formula  space group  method  result
NaPdIn₂Pb₂  Cmcm  r2SCAN  unit cell volume (Z = 4) 613.2 Å³; volume per atom 25.55 Å³
ScAuAl  P6₃mc  revPBE  unit cell volume 114.1 Å³; number of formula units Z 2; volume per atom 19.01 Å³